Calculated properties

Q: What does r²SCAN give for Ca2Ag2In (space group P4/mbm)?
A: The formation energy per atom is -0.38 eV atom⁻¹.